Simulation summary

- LaY2S4 (space group Cmcm): DFT (r2SCAN) unit cell volume 674.0 Å³, number of formula units Z 4, volume per atom 24.07 Å³
- Y2TeSe3 (space group Imm2): DFT (r2SCAN) cell volume 316.7 Å³, number of formula units Z 2
- Cs₂CaS₂ (space group Ibam, orthorhombic): OFR2 unit cell volume (Z = 4) 730.0 Å³
- In₂Ga₂AsSb₃ (space group P3m1, trigonal): MACE-MPA-0 (machine-learned potential) unit cell volume (8 atoms) 252.0 Å³, volume per atom 31.49 Å³
- Na₂ZnHfO₄ (space group C2/m, monoclinic): DFT (r2SCAN) unit cell volume 184.3 Å³, number of atoms in the cell 16
- ZnSiN₂ (space group R3m, rhombohedral): PET-OMat-S+D3(BJ) (machine-learned potential) unit cell volume (hexagonal axes, 12 atoms) 125.9 Å³
- Pd2PtNi5 (space group Cmmm): DFT-PBEsol cell volume V (Z = 2) 194.5 Å³
- TiBiFe₂O₆ (space group R3, rhombohedral): DFT-PBEsol unit cell volume (hexagonal axes) 338.1 Å³, number of atoms in the cell 30, volume per atom 11.27 Å³
- Y₂In (space group P6₃/mmc, hexagonal): MACE-MPA-0 (machine-learned potential) volume of the unit cell 169.8 Å³, number of atoms in the cell 6, volume per atom 28.29 Å³
- MgSiN₂ (space group P6̄m2, hexagonal): DFT-PBE volume of the conventional unit cell (4 atoms) 40.27 Å³
- MgZnTe2 (space group R3m): r2SCAN+rVV10 cell volume (hexagonal axes, 12 atoms) 368.4 Å³
- Na2HgSiS2Se2 (space group Fmm2): DFT-PBEsol cell volume V 828.9 Å³, number of atoms in the cell 32
- NbBi₂O₆ (space group Pbca, orthorhombic): DFT-PBEsol cell volume V 484.8 Å³, number of atoms in the cell 36
- SrSn₅ (space group P6/mmm, hexagonal): rev-vdW-DF2 cell volume V 181.3 Å³, number of formula units Z 1
- CuInP2Se6 (space group P-31c): r2SCAN+rVV10 unit cell volume (20 atoms) 468.0 Å³
- In4Ga4(TeO6)3(AsO4)2 (space group R-3): r2SCAN+rVV10 unit-cell volume (hexagonal axes, 117 atoms) 1314 Å³
- FeNi (space group R3̄m, rhombohedral): MACE-MPA-0 (machine-learned potential) volume of the unit cell (hexagonal axes) 68.58 Å³, number of atoms in the cell 6
- Ag₂HgSnS₂Se₂ (space group Cm, monoclinic): DFT (r2SCAN) volume of the unit cell (Z = 4) 844.0 Å³
- cubic Na₂MoO₄: DFT-PBEsol cell volume V (Z = 8) 750.2 Å³
- VPd2Cu (space group I4/mmm): PET-OMat-S (machine-learned potential) unit cell volume 111.4 Å³, number of formula units Z 2
- CoAgAl₂ (space group P4/mmm, tetragonal): DFT-PBEsol unit cell volume (Z = 1) 54.45 Å³
- Hf₄InGaN₂ (space group P6̄m2, hexagonal): DFT-PBEsol volume of the unit cell 126.1 Å³, number of atoms in the cell 8
- Cu3Au-type Pt₃Pb: hybrid DFT (HSE06) unit cell volume 67.82 Å³, number of atoms in the cell 4
- B2 PtMn (space group Pm3̄m, cubic): MACE-MPA-0 (machine-learned potential) (remark: not the ground state) cell volume V 30.23 Å³, number of atoms in the cell 2